Simulation summary

According to r²SCAN+rVV10, C14H2F10N2 (No. 14) has a unit cell volume of 633.4 Å³ and a number of atoms in the cell of 56. According to r²SCAN+SOC, TiCuGa (P-62m) has a unit cell volume of 129.6 Å³ and a number of atoms in the cell of 9. At the SevenNet-0 (machine-learned potential) level, LuTaO4 (No. 12) shows a unit cell volume (24 atoms) of 358.9 Å³ and a volume per atom of 14.95 Å³. At the r2SCAN level, HgRh2S4 (No. 10) shows a cell volume V of 147.4 Å³ and a number of formula units Z of 1. At the optB88-vdW level, Ca2SiSe5 (No. 8) shows a cell volume of 429.5 Å³, a number of atoms in the cell of 16 and a volume per atom of 26.84 Å³. At the AM05 level, Ni5ZnSe (No. 123) shows a unit cell volume of 82.80 Å³ and a number of formula units Z of 1. According to r²SCAN+rVV10, chalcopyrite CuGaSe2 has a cell volume V (Z = 4) of 344.8 Å³. According to PBEsol, PdPt3Hg2Te6 (No. 164) has a cell volume V of 289.1 Å³ and a number of formula units Z of 1. At the PBEsol level, BaYCu2Sn2 (P-3m1) shows a unit cell volume (Z = 1) of 147.5 Å³. According to r²SCAN+rVV10, SiAsSe (No. 14) has a unit cell volume (24 atoms) of 596.9 Å³. According to EAM (force field), AgCu7 (No. 123) has a conventional cell volume of 101.7 Å³, a number of formula units Z of 1 and a volume per atom of 12.72 Å³. At the PBE level, InGa2N3 (No. 44) shows a cell volume of 156.9 Å³ and a number of atoms in the cell of 12. According to LDA, HfSi (No. 63) has a unit cell volume of 130.7 Å³, a number of atoms in the cell of 8 and a volume per atom of 16.33 Å³. According to PBEsol+D3(BJ), GaAl3N4 (Amm2) has a unit cell volume of 168.3 Å³ and a number of formula units Z of 2. According to HSE06+D3, CuC12As4N12F31 (P1) has a unit cell volume (60 atoms) of 862.2 Å³ and a volume per atom of 14.37 Å³. According to SevenNet-l3i5+D3(BJ) (machine-learned potential), BeIBr (No. 46) has a conventional cell volume of 347.0 Å³, a number of formula units Z of 4 and a volume per atom of 28.92 Å³. At the RPBE level, delta-HfN shows a unit cell volume (Z = 4) of 95.87 Å³. According to LDA, CeZrO2S2 (R3m) has a cell volume (hexagonal axes) of 315.4 Å³ and a number of formula units Z of 3. According to PBE, BaCu2SnSe4 (No. 40) has a unit cell volume of 874.6 Å³, a number of atoms in the cell of 32 and a volume per atom of 27.33 Å³. According to r2SCAN, Ga2AlInSe6 (No. 8) has a cell volume V of 500.0 Å³ and a number of formula units Z of 2. At the r²SCAN+rVV10 level, Cs3Tl2MgBr9 (P-3m1) shows a unit cell volume (Z = 1) of 529.5 Å³ and a volume per atom of 35.30 Å³. According to vdW-DF2, CoNi5 (No. 65) has a volume of the conventional unit cell of 140.7 Å³ and a number of atoms in the cell of 12. According to mBEEF, NiPt2Ag3Bi6 (No. 148) has a cell volume V (hexagonal axes) of 843.5 Å³, a number of atoms in the cell of 36 and a volume per atom of 23.43 Å³. According to HSE06, InNbO3 (No. 227) has a cell volume V of 1178 Å³ and a number of atoms in the cell of 80. According to HSE06, CuAl3 (No. 15) has a unit cell volume (16 atoms) of 242.3 Å³. At the PBEsol level, Sc2OsRh (Fm-3m) shows a volume of the conventional unit cell of 257.0 Å³ and a number of atoms in the cell of 16. At the r2SCAN level, KNaCd2BiAs (No. 44) shows a unit cell volume of 698.8 Å³, a number of atoms in the cell of 24 and a volume per atom of 29.12 Å³. At the LDA level, MgZrO3 (No. 161) shows a unit-cell volume (hexagonal axes, Z = 6) of 332.6 Å³. According to r2SCAN, Zr6RhPd2 (No. 140) has a volume of the conventional unit cell (Z = 4) of 720.4 Å³ and a volume per atom of 20.01 Å³. According to PBE+U, KNa2Mn2F7 (No. 139) has a volume of the conventional unit cell (24 atoms) of 365.0 Å³. According to r2SCAN, Ba2BiAmO6 (No. 12) has a unit cell volume of 335.0 Å³ and a number of atoms in the cell of 20. At the r²SCAN+rVV10 level, As2TeSeI2 (Pm) shows a cell volume of 189.5 Å³ and a number of atoms in the cell of 6.